At the r2SCAN meta-GGA level, Co<sub>7</sub>Pt (Fm-3m, No. 225) shows a bulk modulus K of 209 GPa. According to r2SCAN meta-GGA, Zr2OsPtBi2 (I-42d) has a formation energy of -0.62 eV per atom. At the CCSD(T) embedded in RPA+ level, F migration by the interstitial mechanism in LaAlO3 (rhombohedral, charge -1) (remark: this method missed its lab check) shows a three-dimensional diffusion barrier of 0.94 eV. At the DFT (PBEsol) level, CuHfSc<sub>2</sub> (P4/mmm, No. 123) (+1% uniaxial deformation along [001], cell otherwise fixed) (remark: without LO-TO splitting) shows a highest phonon wavenumber at q = 0 (without LO–TO splitting) of 190 cm⁻¹. At the r2SCAN meta-GGA level, HfPbS<sub>3</sub> (Pnma, No. 62) shows a principal component of the electric field gradient at the lead site of 20.0 ×10²¹ V/m², a Pb quadrupolar asymmetry parameter η<sub>Q</sub> of 0.85, a principal component of the electric field gradient at the hafnium site of -5.86 ×10²¹ V/m², a Hf quadrupolar asymmetry parameter η<sub>Q</sub> of 0.73, a magnitude of the Hf quadrupole coupling constant of 478 MHz and a Hf NQR frequency ν<sub>NQR</sub> (highest line) of 96.6 MHz. According to DFT-LDA, S<sub>5</sub>SeW<sub>2</sub>Zr (Cm, No. 8) (6 GPa) has a calculated electronic band gap of 0.00 eV. At the MACE-MPA-0 (machine-learned potential) level, GaSiTa<sub>4</sub> (I422, No. 97) (remark: without LO-TO splitting) shows a highest phonon wavenumber at q = 0 (without LO–TO splitting) of 316 cm⁻¹. Experiment gives Ni2Si (Pnma) a bulk modulus of 147 GPa (orthorhombic Pbnm, x-ray diffraction). At the DFT (PBE) level, Ni2Si (Pnma) shows a bulk modulus K of 192 GPa.